At the r2SCAN + spin-orbit coupling level, YVO4 in P4/nbm, tetragonal shows an electronic band gap at the r2SCAN+SOC level of 2.62 eV. In experiments on YVO4 (I41/amd), the optical gap is 4.0 eV (absorption edge, approximate).